DFT results

Al4Au4V3Nb in No. 12 by r²SCAN (remark: not the ground state) => unit cell volume (Z = 2) 385.6 Å³, volume per atom 16.07 Å³
PbGe2 in P-3m1 by LAK => unit cell volume 186.3 Å³, number of formula units Z 2
HgFe3Rb4F12 in No. 166 by PBE+U => unit cell volume (hexagonal axes, 60 atoms) 1055 Å³
Bi2Sb2S3Te3 in Cm by PBE+D3(BJ) => unit cell volume (20 atoms) 565.5 Å³
Zr2Li6O7 in No. 15 by r²SCAN => unit cell volume (Z = 4) 625.2 Å³, volume per atom 10.42 Å³
Cd4P2I3 in No. 61 by HSE06+D3 => unit cell volume 2003 Å³, number of atoms in the cell 72
InBi8Ag7Cs16Br48 in No. 148 by HSEsol => unit cell volume (hexagonal axes) 8518 Å³, number of formula units Z 3
Y6CrGe in Amm2 by r²SCAN => unit cell volume (Z = 2) 465.4 Å³, volume per atom 29.09 Å³
Sn2UPbS6 in No. 146 by r2SCAN+rVV10 => unit cell volume (hexagonal axes) 790.8 Å³, number of formula units Z 3, volume per atom 26.36 Å³
Hg2Mg2Se3Te in No. 8 by PET-MAD-S 1.6 (machine-learned potential) => unit cell volume 473.0 Å³, number of formula units Z 2
BaEu4Ca in P4/mmm by r²SCAN => unit cell volume (6 atoms) 282.5 Å³
Ca3SSe2 in No. 156 by PET-MAD-S 1.6+D3(BJ) (machine-learned potential) => unit cell volume 298.4 Å³, number of formula units Z 2, volume per atom 24.86 Å³
Zr2HfSe6 in No. 164 by r2SCAN+rVV10 => unit cell volume (9 atoms) 229.3 Å³
Cu4Ni5Co in No. 123 by EAM (force field) => unit cell volume (Z = 1) 112.8 Å³, volume per atom 11.28 Å³
Ga3Ta5B in No. 193 by r²SCAN => unit cell volume 274.9 Å³, number of atoms in the cell 18
PtBa2Ge3 in No. 69 by r²SCAN => unit cell volume 1305 Å³, number of formula units Z 8
Al4NiPt2Ru in No. 47 by GGA-PBEsol => unit cell volume (8 atoms) 106.6 Å³
Au4PdCa in No. 216 by HSE => unit cell volume 468.1 Å³, number of formula units Z 4, volume per atom 19.50 Å³
ZnNa2PH in No. 11 by r²SCAN => unit cell volume 169.5 Å³, number of formula units Z 2
WMoC in I41md by PET-OMat-S (machine-learned potential) => unit cell volume 151.7 Å³, number of formula units Z 4
Ni4Hf3Si2 in No. 189 by r²SCAN => unit cell volume (9 atoms) 129.1 Å³
CuCrS2 in R3m by GGA-PBEsol => unit cell volume (hexagonal axes, Z = 3) 188.2 Å³
LaPt4 in I4/mmm by HSE => unit cell volume 190.2 Å³, number of formula units Z 2
Cu3BiSe4 in Pmn21 by GGA-PBEsol => unit cell volume (16 atoms) 363.4 Å³